First-principles data

| crystal | space group | system | method | result |
|---|---|---|---|---|
| CdHgSe2 | C2/c | - | DFT-r2SCAN | mean electron effective mass 0.34 electron masses |
| Fr2NaFeCl6 (110) | Fm-3m, cubic | 11.0 Å slab | DFT-HSE06 | net magnetic moment 0.5 μB per atom |
| Cu2AsO4 | I41/amd, tetragonal | - | DFT-r2SCAN | Curie temperature 91 K; mean field temperature 142 K; Curie Weiss temperature 142 K; magnon bandwidth 262 meV |
| C7H14N2O4 | P-1, triclinic | - | r²SCAN+rVV10 | bulk over shear modulus 2.81; longitudinal sound speed 4.18 km/s; transverse sound speed 2.06 km/s; mean sound speed 2.31 km/s; Debye temperature 340 K; minimum lattice thermal conductivity 1.1 W/(m K) |